## Sr2V3O8 in C2/m
r²SCAN+U and HSE06 results
highest polar LO phonon frequency: 838 1/cm

## TeSe in P1
r²SCAN and r²SCAN+rVV10 results
highest polar LO phonon frequency: 204 1/cm